{"compound": "glassy TiO2-ZrO2-Y2O3-Lu2O3 (33.7 mol% ZrO2, 12.7 mol% Y2O3 and 7.8 mol% Lu2O3, balance TiO2)", "method": "r²SCAN+rVV10", "remark": "a learned potential made the glass", "phonon entropy at 300 K [k_B per atom]": 2.29, "zero point energy E_ZP [meV per atom]": 68.5}
{"compound": "glassy B2O3-SiO2 (33.3 mol% B2O3, balance SiO2)", "method": "r²SCAN+rVV10", "remark": "a learned potential made the glass; the cells have voids", "phonon entropy at 300 K [k_B per atom]": 1.67, "zero point energy E_ZP [meV per atom]": 117}
{"compound": "glassy ZrO2-TiO2-Y2O3 (24.6 mol% TiO2 and 11.7 mol% Y2O3, balance ZrO2)", "method": "r²SCAN+rVV10", "remark": "a learned potential made the glass", "phonon entropy at 300 K [k_B per atom]": 2.27, "zero point energy E_ZP [meV per atom]": 68.1}
{"compound": "amorphous La41Al28Hf17Si14 oxide", "method": "r²SCAN+rVV10", "remark": "a learned potential made the glass", "phonon entropy at 300 K [k_B per atom]": 2.41, "zero point energy E_ZP [meV per atom]": 72.4}
{"compound": "amorphous Sn38In35Ga27 oxide", "method": "r²SCAN+rVV10", "remark": "a learned potential made the glass", "phonon entropy at 300 K [k_B per atom]": 2.45, "zero point energy E_ZP [meV per atom]": 66.6}
{"compound": "glassy HfO2-ZrO2-SiO2 (20 mol% ZrO2 and 13 mol% SiO2, balance HfO2)", "method": "r²SCAN+rVV10", "remark": "a learned potential made the glass", "phonon entropy at 300 K [k_B per atom]": 2.30, "zero point energy E_ZP [meV per atom]": 72.5}
{"compound": "amorphous C76Si13H11 at 2.265 g/cm³", "method": "r²SCAN+rVV10", "remark": "a learned potential made the glass", "phonon entropy at 300 K [k_B per atom]": 0.860, "zero point energy E_ZP [meV per atom]": 161}
{"compound": "amorphous B42Si40Al11Zn7 oxide", "method": "r²SCAN+rVV10", "remark": "a learned potential made the glass", "phonon entropy at 300 K [k_B per atom]": 1.73, "zero point energy E_ZP [meV per atom]": 111}
{"compound": "glassy Si0.67H0.33 (mass density 2.074 g cm⁻³)", "method": "r²SCAN+rVV10", "remark": "a learned potential made the glass", "phonon entropy at 300 K [k_B per atom]": 1.91, "zero point energy E_ZP [meV per atom]": 109}
{"compound": "melt-quenched amorphous Co77Y23", "method": "DFT-r2SCAN", "remark": "a learned potential made the glass", "phonon entropy at 300 K [k_B per atom]": 4.14, "zero point energy E_ZP [meV per atom]": 30.4}
{"compound": "glassy TiO2-Nb2O5-Al2O3-La2O3 (12 mol% Nb2O5, 8.9 mol% Al2O3 and 5.7 mol% La2O3, balance TiO2)", "method": "r²SCAN+rVV10", "remark": "a learned potential made the glass", "phonon entropy at 300 K [k_B per atom]": 2.10, "zero point energy E_ZP [meV per atom]": 74.8}
{"compound": "glassy Te65S20Sb15", "method": "r²SCAN+rVV10", "remark": "a learned potential made the glass", "phonon entropy at 300 K [k_B per atom]": 5.72, "zero point energy E_ZP [meV per atom]": 20.8}
{"compound": "glassy HfO2-TiO2 (49 mol% TiO2, balance HfO2)", "method": "r²SCAN+rVV10", "remark": "a learned potential made the glass", "phonon entropy at 300 K [k_B per atom]": 2.25, "zero point energy E_ZP [meV per atom]": 71.5}
{"compound": "melt-quenched amorphous Zr66Ni34", "method": "DFT-r2SCAN", "remark": "a learned potential made the glass", "phonon entropy at 300 K [k_B per atom]": 4.57, "zero point energy E_ZP [meV per atom]": 25.9}
{"compound": "glassy Te56As29Se15", "method": "r²SCAN+rVV10", "remark": "a learned potential made the glass", "phonon entropy at 300 K [k_B per atom]": 5.71, "zero point energy E_ZP [meV per atom]": 20.4}
{"compound": "melt-quenched amorphous Mo52W25Ni14Co9", "method": "DFT-r2SCAN", "remark": "a learned potential made the glass; some cells are partly ordered", "phonon entropy at 300 K [k_B per atom]": 4.15, "zero point energy E_ZP [meV per atom]": 30.1}